DFT-PBEsol gives CoMnS3 (space group P21/m, #11) a unit-cell volume of 143.8 Å³ and a number of formula units Z of 2. DFT-PBEsol gives HfTa2NbC3 (space group R3m, #160) a unit-cell volume (hexagonal axes, Z = 3) of 262.9 Å³. PET-MAD-S 1.6 (machine-learned potential) predicts that Ge9Si2C5 (space group Pm) has a unit-cell volume of 263.1 Å³ and a number of formula units Z of 1. DFT-r2SCAN gives KAg2PO4 (space group I-42m, #121) a unit-cell volume (Z = 2) of 229.8 Å³ and a volume per atom of 14.36 Å³. DFT-HSE06 gives CaAu2InS4 (space group I-42m, #121) a unit-cell volume (Z = 2) of 351.1 Å³. r²SCAN+rVV10 predicts that Ni5SnAs2 (space group Immm) has a unit-cell volume of 212.0 Å³ and a number of formula units Z of 2. DFT-r2SCAN predicts that HfZr2Mn8Al (space group Cm, #8) has a unit-cell volume (Z = 2) of 383.5 Å³. r²SCAN+D4 gives FeB-type YNi (space group Pnma) a unit-cell volume of 159.3 Å³, a number of atoms in the cell of 8 and a volume per atom of 19.91 Å³.